Calculated properties

Task: estimate the DFT-r2SCAN result for TiSc3N4 [R-3m, no. 166].
Answer: shear modulus μ 182 GPa and E 432 GPa